Calculated properties

ordered YAgSe1.5S0.5 (Cm, #8) was studied in r²SCAN, where its vibrational entropy (50 K) equals 26.4 J/(mol K), its vibrational entropy (100 K) equals 66.8 J/(mol K), its vibrational entropy (200 K) equals 124.8 J/(mol K), its vibrational entropy (298 K) equals 162.4 J/(mol K), its vibrational entropy (600 K) equals 230.8 J/(mol K) and its vibrational entropy (1000 K) equals 281.2 J/(mol K).
Within r²SCAN+U, Ni1 O6 Si2 Sr1 (C2/c, #15) is found to have a vibrational entropy (50 K) of 8 J/(mol K), a vibrational entropy (100 K) of 35 J/(mol K), a vibrational entropy (200 K) of 102 J/(mol K), a vibrational entropy (298 K) of 162 J/(mol K), a vibrational entropy (600 K) of 300 J/(mol K) and a vibrational entropy (1000 K) of 417 J/(mol K).
Within r²SCAN+U, Ba2 Mn1 O7 Si2 (P-421m, #113) is found to have a vibrational entropy (50 K) of 24 J/(mol K), a vibrational entropy (100 K) of 78 J/(mol K), a vibrational entropy (200 K) of 176 J/(mol K), a vibrational entropy (298 K) of 254 J/(mol K), a vibrational entropy (600 K) of 427 J/(mol K) and a vibrational entropy (1000 K) of 570 J/(mol K).
C4H6CdO2S4 (C2/c, #15) was studied in r²SCAN+rVV10, where its vibrational entropy (50 K) equals 39 J/(mol K), its vibrational entropy (100 K) equals 104 J/(mol K), its vibrational entropy (200 K) equals 209 J/(mol K), its vibrational entropy (298 K) equals 291 J/(mol K), its vibrational entropy (600 K) equals 471 J/(mol K) and its vibrational entropy (1000 K) equals 638 J/(mol K).